Computed values

formula	symmetry	method	result
Ba3O12Sn4Sr	Pmmm	r2SCANh	volume of the conventional unit cell (20 atoms) 275.8 Å³; volume per atom 13.79 Å³
CoPtGe	F-43m	DFT (LDA)	volume of the conventional unit cell (Z = 4) 172.7 Å³
Sb6Sc5Y	C2/m	r2SCAN+rVV10	volume of the conventional unit cell (24 atoms) 621.4 Å³
Cd4Hg2S3Se3	Cm	DFT-r2SCAN	volume of the conventional unit cell 655.2 Å³; number of atoms in the cell 24